DFT results

PBEsol gives SrIn2 in P4/nmm (remark: doubtful) a Drude plasma energy (mean over directions) of 3.408 eV, a Drude plasma energy (in the basal plane) of 4.061 eV, a Drude plasma energy (along c) of 1.361 eV and a resistivity times mean free path, ρλ (mean over directions) of 28.88 10⁻¹⁶ Ω m².